Simulation summary

r2SCAN+rVV10 with HSE06 band edges gives the hydrogen interstitial (H_i) in In2AsP (P-4m2) a (+/0) level relative to the valence band maximum of 0.88 eV and a donor ionization energy (+/0) of 0.01 eV.

DD-RSH-CAM predicts that Se vacancy in MgZnSe2 (P-4m2) has a (2+/0) level relative to the valence band maximum of 2.21 eV, a (2+/0) level's depth below the conduction band minimum of 1.52 eV, an acceptor ionization energy (0/-) of 3.43 eV and a (0/-) level's depth below the conduction band minimum of 0.29 eV.

hybrid DFT (HSE06) gives nitrogen incorporated on the phosphorus sublattice (NP) in NaP (P212121) (4a position with (x, y, z) = (0.11, 0.56, 0.53)) a (+/0) level relative to the valence band maximum of 0.13 eV, a donor ionization energy (+/0) of 1.42 eV, an acceptor ionization energy (0/-) of 1.51 eV and a (0/-) level's depth below the conduction band minimum of 0.04 eV.

hybrid DFT (HSE06) predicts that a titanium–vacancy defect pair (TiSi–VSi) in 4H-SiC (P63mc) (remark: Ti_Si–v_Si(+1) can rearrange into a lower defect; Ti_Si–v_Si(0) can rearrange into a lower defect; Ti_Si–v_Si can rearrange into a lower defect) has a (+/0) level relative to the valence band maximum of 0.02 eV and a donor ionization energy (+/0) of 3.12 eV.

hybrid DFT (HSE06) gives potassium incorporated on the cesium sublattice (KCs) in CsMgH3 (R-3m) (3a position with (x, y, z) = (0, 0, 0)) a (2+/0) level relative to the valence band maximum of 1.04 eV and a (2+/0) level's depth below the conduction band minimum of 2.63 eV.

r2SCAN+rVV10 with HSE06 band edges gives a missing magnesium atom (VMg) in Mg2HgSe3 (Cc) (4a position with (x, y, z) = (0.0, 0.25, 0.5)) a (-/2-) level relative to the valence band maximum of 1.26 eV and a (-/2-) level's depth below the conduction band minimum of 0.94 eV.

r2SCAN with HSE06 band edges predicts that fluorine incorporated on the sulfur sublattice (FS) in CuAlGeS4 (I-4) has a (+/0) level relative to the valence band maximum of 1.18 eV, a donor ionization energy (+/0) of 1.80 eV, an acceptor ionization energy (0/-) of 1.56 eV and a (0/-) level's depth below the conduction band minimum of 1.41 eV.

PBE0 gives a calcium–calcium defect pair (CaHf–CaHf) in monoclinic HfO2 (P21/c) (remark: the host may rearrange around Ca_Hf–Ca_Hf(-2)) a (2-/4-) level relative to the valence band maximum of 2.45 eV.

hybrid DFT (HSE06) predicts that oxygen incorporated on the phosphorus sublattice (OP) in InAlP2 (I-42d) has a (+/-) level relative to the valence band maximum of 1.29 eV and a (+/-) level's depth below the conduction band minimum of 1.07 eV.

r2SCAN with HSE06 band edges gives Si on Ga's site in Ga5P3Se3 (Pmm2) (site 1a at 0 0 0) (remark: further charges may be stable) a (+/-) level relative to the valence band maximum of 1.51 eV and a (+/-) level's depth below the conduction band minimum of 0.08 eV.

hybrid DFT (HSE06) predicts that a gallium antisite on the copper site (GaCu) in CuAuGa2O4 (P-6m2) (remark: further charges may be stable) has a (+/0) level relative to the valence band maximum of 0.67 eV and a donor ionization energy (+/0) of 0.82 eV.

hybrid DFT (HSE06) predicts that silicon incorporated on the gallium sublattice (SiGa) in Ga7AlO12 (P-1) (lattice site 2i, frac. coords [0.09, 0.09, 0.7]) has a (+/0) level relative to the valence band maximum of 4.34 eV and a donor ionization energy (+/0) of 0.04 eV.

hybrid DFT (HSE06) gives Ho on Bi's site in BaBiBS4 (C2/m) (remark: 4f levels left out) a (2+/0) level relative to the valence band maximum of 1.09 eV and a (2+/0) level's depth below the conduction band minimum of 1.70 eV.

hybrid DFT (HSE06) predicts that carbon incorporated on the arsenic sublattice (CAs) in YZnAsO (P4/nmm) has an acceptor ionization energy (0/-) of 0.00 eV and a (0/-) level's depth below the conduction band minimum of 1.79 eV.

r2SCAN with HSE06 band edges gives an oxygen interstitial (O_i) in RbTiO(PO4) (Pna21) a (0/2-) level relative to the valence band maximum of 3.51 eV and a (0/2-) level's depth below the conduction band minimum of 1.28 eV.

r2SCAN with HSE06 band edges predicts that fluorine incorporated on the sulfur sublattice (FS) in AgHg2GaS4 (I-42m) (remark: further charges may be stable) has a (+/-) level relative to the valence band maximum of 1.18 eV and a (+/-) level's depth below the conduction band minimum of 0.01 eV.

r2SCAN with HSE06 band edges predicts that a tantalum interstitial (Ta_i) in monoclinic LaTaO4 (remark: further charges may be stable) has a (5+/3+) level relative to the valence band maximum of 3.90 eV, a (5+/3+) level's depth below the conduction band minimum of 1.13 eV, a (3+/2+) level relative to the valence band maximum of 4.18 eV, a (3+/2+) level's depth below the conduction band minimum of 0.85 eV, a (2+/+) level relative to the valence band maximum of 4.21 eV and a (2+/+) level's depth below the conduction band minimum of 0.81 eV.

PBE0 predicts that the hydrogen interstitial (H_i) in hafnon (HfSiO4) has a (+/-) level relative to the valence band maximum of 5.14 eV.

r2SCAN+rVV10 with HSE06 band edges gives F on S's site in Ag2HgGeTe2S2 (C2) a (+/0) level relative to the valence band maximum of 0.85 eV and a donor ionization energy (+/0) of 0.01 eV.

r2SCAN with HSE06 band edges gives a missing gallium atom (VGa) in MgGa2SiAs4 (I-42m) (remark: further charges may be stable) a (3+/+) level relative to the valence band maximum of 0.05 eV, a (3+/+) level's depth below the conduction band minimum of 1.50 eV, a (+/2-) level relative to the valence band maximum of 0.70 eV, a (+/2-) level's depth below the conduction band minimum of 0.85 eV, a (2-/3-) level relative to the valence band maximum of 1.11 eV and a (2-/3-) level's depth below the conduction band minimum of 0.44 eV.

hybrid DFT (HSE06) gives interstitial O in MgGa4O7 (C2/c) a (2+/+) level relative to the valence band maximum of 0.54 eV, a (2+/+) level's depth below the conduction band minimum of 3.97 eV, a (+/0) level relative to the valence band maximum of 1.78 eV, a donor ionization energy (+/0) of 2.73 eV, an acceptor ionization energy (0/-) of 2.85 eV and a (0/-) level's depth below the conduction band minimum of 1.66 eV.

r2SCAN with HSE06 band edges predicts that the hydrogen interstitial (H_i) in H-LaBO3 (P21/m) has a (+/-) level relative to the valence band maximum of 3.24 eV and a (+/-) level's depth below the conduction band minimum of 3.02 eV.

hybrid DFT (HSE06) gives chlorine incorporated on the oxygen sublattice (ClO) in Mg3ZnO4 (Pm-3m) (crystallographic site 3d, (x, y, z) = (0.5, 0, 0)) a (+/0) level relative to the valence band maximum of 4.17 eV and a donor ionization energy (+/0) of 0.03 eV.

hybrid DFT (HSE06) gives chromium incorporated on the zirconium sublattice (CrZr) in SrZrF6 (Cmme) a (-/2-) level relative to the valence band maximum of 6.41 eV and a (-/2-) level's depth below the conduction band minimum of 2.31 eV.

hybrid DFT (HSE06) predicts that C on As's site in CuGa2AsSe2 (I-4m2) has an acceptor ionization energy (0/-) of 0.05 eV and a (0/-) level's depth below the conduction band minimum of 0.83 eV.

hybrid DFT (HSE06) predicts that carbon incorporated on the antimony sublattice (CSb) in ZnSnSbAs (Cc) has an acceptor ionization energy (0/-) of 0.01 eV and a (0/-) level's depth below the conduction band minimum of 0.50 eV.

r2SCAN with HSE06 band edges gives the hydrogen interstitial (H_i) in Na2PdP2O7 (C2/c) a (+/0) level relative to the valence band maximum of 2.37 eV, a donor ionization energy (+/0) of 1.32 eV, an acceptor ionization energy (0/-) of 2.74 eV and a (0/-) level's depth below the conduction band minimum of 0.96 eV.

Experiment gives BN (h-BN, P63/mmc) a defect level below the conduction band of 0.6 eV (for O, donor, O on N site). DD-RSH-CAM gives O on N's site in h-BN (P63/mmc) (remark: further charges may be stable; The perfect crystal gains by a distortion that a defect or a carrier set off in another calculation, so it is probably unstable at 0 K, and these numbers are for the undistorted form) a (+/0) level relative to the valence band maximum of 5.14 eV and a donor ionization energy (+/0) of 0.95 eV.

r2SCAN with HSE06 band edges gives aluminum incorporated on the magnesium sublattice (AlMg) in BaMgO2 (P4/nmm) a (+/0) level relative to the valence band maximum of 4.17 eV and a donor ionization energy (+/0) of 0.02 eV.

DFT (r2SCAN) predicts that a carbon–vacancy defect pair (CSi–VSi) in zinc-blende SiGe (F-43m) (alloy with ordered site occupancy) (remark: C_Si–v_Si(-2) can rearrange into a lower defect; C_Si–v_Si(-3) can rearrange into a lower defect; C_Si–v_Si can rearrange into a lower defect; at or just beyond a band edge in HSE06) has a (2-/3-) level relative to the valence band maximum of 0.93 eV.

DD-RSH-CAM gives interstitial O in baddeleyite-type NbON (P21/c) a (4+/3+) level relative to the valence band maximum of 0.94 eV, a (4+/3+) level's depth below the conduction band minimum of 1.89 eV, a (3+/2+) level relative to the valence band maximum of 0.97 eV and a (3+/2+) level's depth below the conduction band minimum of 1.85 eV.

DD-RSH-CAM gives tin incorporated on the antimony sublattice (SnSb) in SbAsO4 (P21/m) a (+/0) level relative to the valence band maximum of 2.04 eV, a donor ionization energy (+/0) of 3.89 eV, an acceptor ionization energy (0/-) of 2.63 eV and a (0/-) level's depth below the conduction band minimum of 3.30 eV.